Simulation summary

potassium cobalt fluoride K6CoF8 [R-3m] / r²SCAN+U / magnetisation: 0.12 T
ytterbium zinc oxide YbZn3O4 [Cmmm] / r²SCAN / magnetisation: 0.042 T / spin polarisation at Fermi level: -92 %
Sr-Ca compound Sr11Ca [P4/mmm] / r²SCAN / magnetisation: 0.038 T / spin polarisation at Fermi level: -7 %
cesium cerium yttrium selenide Cs3CeY2Se6 [C2/m] / r²SCAN+rVV10 / magnetisation: 0.029 T